Computed values

BiNiTe in Pmn2₁
functional: BEEF-vdW
volume of the conventional unit cell: 146.6 Å³
number of formula units Z: 2

WC-type hafnium monosulfide
functional: DFT-PBEsol
unit cell volume (Z = 1): 33.18 Å³
volume per atom: 16.59 Å³

Ti2Se3Te in P-3m1
functional: PBE+D3(BJ)
conventional cell volume: 258.5 Å³
number of formula units Z: 2
volume per atom: 21.54 Å³

Ir₃CaP₂ in C2/m
functional: DFT (r2SCAN)
unit cell volume: 564.1 Å³
number of formula units Z: 6

BiRaO₂Br in I4₁/amd
functional: r2SCAN+rVV10
cell volume V (40 atoms): 957.6 Å³

Ag2In5 in C2/m
functional: DFT (r2SCAN)
unit cell volume: 324.6 Å³
number of atoms in the cell: 14

RuLaSi₃ in I4mm
functional: DFT-PBEsol
unit cell volume (10 atoms): 177.0 Å³
volume per atom: 17.70 Å³

MoV₂O₈ in C2/m
functional: DFT-PBEsol
conventional cell volume (Z = 2): 273.5 Å³

tin monosulfide in R3m
functional: r2SCAN+rVV10
volume of the unit cell (hexagonal axes, Z = 3): 147.2 Å³

Sn₂PtSrGe in I4mm
functional: HSEsol
cell volume: 233.8 Å³
number of formula units Z: 2
volume per atom: 23.38 Å³

AgSc4AlSe8 in P-42m
functional: r2SCAN+SOC
volume of the unit cell: 405.4 Å³
number of formula units Z: 1
volume per atom: 28.96 Å³

CuPt in Pm3̄m
functional: DFT (r2SCAN)
cell volume: 26.76 Å³
number of atoms in the cell: 2
volume per atom: 13.38 Å³